Computed values

formula & symmetry & method & remark & result \\
\hline
Co1 Ge1 Li1 & P4/nmm & r²SCAN & - & magnetic moment per formula unit 0.00 μB \\
KNaCdTe2 & Pnma & r²SCAN+rVV10 & - & total magnetization per formula unit 0.00 μB \\
Cu2 Ni1 Pd1 & Pmmn & r²SCAN & - & magnetic moment 0.00 μB per formula unit \\
NiPbF6 & R-3 & revPBE0 & other calculations of this phase find no net moment & magnetic moment 2.0 μB/formula unit \\
As3 Cs1 Sn3 & Pnma & HSE & - & magnetic moment 0.00 μB per formula unit \\
K2PbCuCl6 & P21/c & r²SCAN+U+rVV10 & - & total spin moment per formula unit 0.00 μB \\
LuRe2B2C & I4/mmm & r²SCAN & - & total spin moment 0.00 μB/formula unit \\
TiVBe4 & F-43m & r²SCAN & - & total magnetization per formula unit 2.74 μB \\
hexagonal perovskite barium nickel trioxide & - & r²SCAN+U & - & total magnetic moment 0.00 μB/formula unit \\
chromium selenide bromide & Pmmn & TASK & - & magnetic moment 3.00 μB per formula unit \\
B1 Sc2 & R-3m & r²SCAN & the magnetic order is undecided & magnetic moment per formula unit 0.54 μB \\
Cr1 Ni1 O4 Rb3 & Cmcm & r²SCAN & another spin order may be lower & total magnetic moment 3.00 μB/formula unit \\